Calculated properties

When U11C4S4 (C2/m) is calculated with r2SCAN, the −ΔE for reaction with Fe(s) is 0.00 eV per atom and the first-stage gravimetric Fe uptake capacity is 0.0 %.